TiOF2 (space group C2221, orthorhombic) | r2SCAN+rVV10 | elastic constant (C11): 143 GPa | elastic constant (C12): 25.7 GPa | elastic constant (C13): 74.9 GPa | elastic constant (C22): 54.6 GPa | elastic constant (C23): 37.5 GPa | elastic constant (C33): 186 GPa
Ba2Hf7O16 (space group R-3, rhombohedral) | DFT (r2SCAN) | elastic constant (C11): 298 GPa | elastic constant (C12): 152 GPa | elastic constant (C13): 128 GPa | elastic constant (C33): 360 GPa | elastic constant (C44): 103 GPa | elastic constant (C14): 1.6 GPa